At the HSE06 hybrid DFT level, ZnGe<sub>2</sub>P<sub>2</sub> [I4<sub>1</sub>/amd] shows a calculated min. direct gap of 0.17 eV.